Computed values

hexagonal Lu2Mg (P63/mmc, No. 194)
functional: HSE06 hybrid DFT
unit cell volume (Z = 2): 169.1 Å³

AgGaNBr (R3m)
functional: PET-OMat-S (machine-learned potential)
unit cell volume (hexagonal axes, Z = 3): 213.7 Å³
volume per atom: 17.80 Å³

orthorhombic ordered Hf0.5Ti0.5O2 (Pmc21, No. 26)
functional: AM05
volume of the unit cell: 221.0 Å³
number of atoms in the cell: 12

hexagonal Ba3MgTe2S3 (P63/mcm, No. 193)
functional: r²SCAN+rVV10
cell volume (18 atoms): 537.5 Å³
volume per atom: 29.86 Å³

rhombohedral FeF3 (R-3c, No. 167)
functional: r²SCAN+U
unit-cell volume (hexagonal axes, Z = 6): 307.4 Å³

orthorhombic MoPd3 (Pmmn, No. 59)
functional: HISS
cell volume: 116.5 Å³
number of formula units Z: 2

tetragonal In4AlGa3Sb8 (I-4m2, No. 119)
functional: DFT (PBEsol)
cell volume V: 1012 Å³
number of formula units Z: 2

RbGaH4 (I-4m2)
functional: MACE-MPA-0 (machine-learned potential)
volume of the conventional unit cell (Z = 2): 212.5 Å³